First-principles data

When LiEuH3 (Pm-3m) is calculated with r2SCAN+rVV10, the unit-cell volume is 50.70 Å³ and the number of formula units Z is 1.
We ran r2SCAN+rVV10 on hexagonal Na3AgSn (P-6m2) and found that its volume of the conventional unit cell (5 atoms) is 143.8 Å³ and its volume per atom is 28.76 Å³.
We ran DFT (r2SCAN) on triclinic KFeRhSe3 (P-1) and found that its unit cell volume (12 atoms) is 280.3 Å³ and its volume per atom is 23.36 Å³.
We ran DFT (r2SCAN) on Li2Cu3Be (P4/mmm) and found that its unit-cell volume is 69.54 Å³ and its number of formula units Z is 1.
We ran WC on trigonal Li2CuCl3 (P-3m1) and found that its unit-cell volume (6 atoms) is 98.67 Å³ and its volume per atom is 16.44 Å³.
When B2 TmIr is calculated with DFT (r2SCAN), the volume of the conventional unit cell (Z = 1) is 37.68 Å³.
When orthorhombic Co2Cu4AgAl (Pmm2) is calculated with DFT (PBEsol), the unit cell volume (8 atoms) is 96.17 Å³.
When tetragonal YFe2Ga2C (P4/mmm) is calculated with DFT (PBEsol), the unit cell volume (6 atoms) is 79.15 Å³.
When tetragonal MgAu4 (I4/m) is calculated with DFT (r2SCAN), the volume of the unit cell is 173.8 Å³ and the number of atoms in the cell is 10.
We ran r2SCAN+rVV10 on rhombohedral KPrTe2 (R-3m) and found that its unit-cell volume (hexagonal axes) is 449.0 Å³, its number of atoms in the cell is 12 and its volume per atom is 37.42 Å³.
We ran DFT (r2SCAN) on Pd2Tl3 (P-3m1) and found that its unit-cell volume (5 atoms) is 111.2 Å³ and its volume per atom is 22.23 Å³.
We ran DFT (PBEsol) on tetragonal Sr3HfMn2O9 (P4/mmm) (remark: not the ground state) and found that its conventional cell volume is 179.0 Å³ and its number of formula units Z is 1.
When trigonal ordered LiTaSe1.5S0.5 (P3m1) is calculated with DFT (PBEsol), the volume of the conventional unit cell is 136.5 Å³ and the number of atoms in the cell is 8.
We ran MACE-MPA-0 (a learned potential that was trained on PBE), at its own relaxed structure and not DFT's on monoclinic TiCl4 (P21/c) and found that its unit-cell volume is 1001 Å³ and its number of atoms in the cell is 20.
When CoTa2O6 (P42/mnm) is calculated with HSEsol, the conventional cell volume is 201.6 Å³ and the number of formula units Z is 2.
When cubic Mg2AgZn (Fm-3m) is calculated with PET-OMAD-S (machine-learned potential), the unit-cell volume is 278.4 Å³, the number of formula units Z is 4 and the volume per atom is 17.40 Å³.